DFT results

When cubic BaCaSnBiO6 in F-43m, #216 (at a pressure of 12 GPa) is calculated with DFT-LDA, the volume is 13.4 Å³ per atom.
When tetragonal Ca2InBi4 in I4/mmm, #139 is calculated with r2SCAN+rVV10, the plasma frequency is 6.24 eV, the rms Fermi velocity is 10.8 ×10⁵ m/s, the resistivity times mean free path is 14.6 ×10⁻¹⁶ Ω m², the lowest plasma frequency is 3.72 eV, the highest plasma frequency is 7.18 eV and the resistivity times mean free path along best axis is 11.7 ×10⁻¹⁶ Ω m².